delafossite YCuO2 in R-3m, interstitial Cu
functional: r²SCAN with HSE06 band edges
(+/0) thermodynamic transition level above the valence band edge: 2.51 eV
(+/0) thermodynamic transition level below the conduction band edge: 1.40 eV
(0/−) thermodynamic transition level above the valence band edge: 2.85 eV
(0/−) thermodynamic transition level below the conduction band edge: 1.06 eV

IRhSe in P2_1/m, #11
functional: r²SCAN+rVV10
E above hull: 27 meV/atom
atomization energy per atom: 3.75 eV per atom
D_calc: 6.66 g cm⁻³
energy of formation including the spin-orbit interaction: -0.410 eV per atom

double perovskite Ba2MgMoO6, conduction electrons
functional: HSE06+SOC
peak relaxation-time-normalized power factor at 300 K: 16 ×10¹⁰ W/(m K² s)
peak relaxation-time-normalized power factor at 600 K: 40 ×10¹⁰ W/(m K² s)
peak relaxation-time-normalized power factor at 900 K: 55 ×10¹⁰ W/(m K² s)

δ1-MoN
functional: r²SCAN
width of the hyperbolic region: 0.00 eV
mean interband ε″ (800–2500 nm): 28

Sr5Zn4 in C2/m, #12
functional: r²SCAN
incompressibility: 20 GPa

Cu4ZnS4 in I-42m
functional: r²SCAN
V_zz(Zn): -0.03 ×10²¹ V/m²
V_zz(S): 4.50 ×10²¹ V/m²
asymmetry parameter of the electric field gradient at S: 0.02
magnitude of the S quadrupole coupling constant: 7.55 MHz
max. NQR freq. (S): 3.78 MHz

Ba2O6TaTh (110) in I4/m, #87
functional: r²SCAN
γ_surf: 0.66 J m⁻²

Al3Pu in Pm-3m, #221, +4.5% biaxial (001) strain at constant perpendicular cell length
functional: WC
N(E) within ~0.4 eV of E_F: 1.192 states/eV per atom
highest spin magnetic moment among all atomic sites: 5.007 Bohr magnetons